Calculated properties

Task: estimate the HSE06 result for cubic TiNi2 (space group Fd-3m) (ε_[001] = +0.8%, uniaxial).
Answer: density of states N(E) averaged over approximately EF ± 0.2 eV 0.542 states/eV per atom, energy relative to the unstrained structure 0.552 meV atom⁻¹ and σ (uniaxial, tension positive) 1.806 GPa

Q: What does BEEF-vdW against the same mixture relaxed again give for monoclinic La7O7(O2)4 (space group Cm) (compare: mixture)?
A: The BEEF-vdW energy relative to the mixture of competing phases is 42 meV atom⁻¹.

Task: estimate the r²SCAN+D3(BJ) result for CH4N2O (space group P21212) (at 2 GPa).
Answer: average electron effective mass 1.60 m0

Task: estimate the r²SCAN+rVV10 result for monoclinic NH4CaBr3 (space group P2_1).
Answer: ⟨V_Bader⟩(Ca) 13.7 Å³, ⟨V_Bader⟩(N) 15.1 Å³, ⟨V_Bader⟩(H) 3.1 Å³ and ⟨V_Bader⟩(Br) 40.3 Å³